## Ca3Al2TiO8 in P2_1, #4
r2SCAN meta-GGA results
energy above hull: 0.0 meV/atom
cohesive energy: 6.28 eV/atom
density: 3.68 g/cm³

## Li4NpO5 in I4/m
r2SCAN+U results
energy above hull: 0.0 meV/atom
density: 5.85 g/cm³